Computed values

V13Mn3 [Amm2]; r2SCAN; highest spin moment in any atom-centred sphere: 2.07 μB
Co2P2O7 (cobalt pyrophosphate) [P-1, no. 2]; r2SCAN+U; magnetic moment: 0.00 μB/atom
Na2LiCrBr6 [R3, no. 146]; r2SCAN+U+rVV10; volume per atom: 27.0 Å³/atom
La3Ga5SnO14 [P321, no. 150], Ga on the Sn site; r2SCAN with HSE06 band edges (remark: By its imaginary polar vibration the perfect crystal would distort at 0 K, and these numbers are for the undistorted form); ZPL (e⁻ capture at q = 0): 3.85 eV; relaxation energy E_rel (electron capture, initial charge 0): 1.25 eV; mean phonon energy ħω for electron capture at q = 0: 48 meV; lower limit of the Huang-Rhys parameter for electron capture at q = 0: 26.0; classical electron capture barrier ΔE_b (initial charge 0): 1.35 eV; emission peak energy for radiative electron capture in charge state 0: 2.60 eV
W0.875Cr0.125Te2 [P63/mmc, no. 194], chemically disordered alloy; r2SCAN+rVV10; ΔE_mix: 15.7 meV atom⁻¹; regular-solution coefficient of the mixing energy: 0.432 eV per shared site; crystal density: 9.08 g/cm3; deviation from Vegard's law, (V − V_Vegard)/V_Vegard: 0.0 %
Sc2Pt9Ga [P4/mmm]; r2SCAN; Drude plasma energy ħΩ_p: 4.06 eV; rms Fermi velocity ⟨v_F²⟩^(1/2): 3.80 ×10⁵ m/s; bulk resistivity × electron mean free path: 12.5 ×10⁻¹⁶ Ω m²; lowest plasma frequency ω_p: 3.73 eV; highest plasma frequency ω_p in any direction: 4.22 eV; figure of merit ρλ along the optimal transport axis: 11.4 ×10⁻¹⁶ Ω m²
Y2MgAg2 [P4/mbm, no. 127]; r2SCAN; volume per atom: 24.3 Å³/atom
Sr2Pt4Zn3Sn [P-4m2, no. 115]; r2SCAN; electron occupation of the 5d subshell per platinum atom: 9.3; DOS-weighted average of E − E_F over occupied Pt 5d states: -3.19 eV; electron occupation of the 3d subshell per zinc atom: 10; DOS-weighted average of E − E_F over occupied Zn 3d states: -7.25 eV; electron occupation of the 5s subshell per tin atom: 1.6; DOS-weighted average of E − E_F over occupied Sn 5s states: -7.75 eV